Formula  Space group  Functional  Remark  Highest phonon wavenumber at q = 0 (without LO–TO splitting) [1/cm]
RbCl3  P6_3/mmc  r2SCAN+rVV10  without LO-TO splitting  250
B3As2Sb  I-4m2  PET-OMAD-S (machine-learned potential)  without LO-TO splitting  684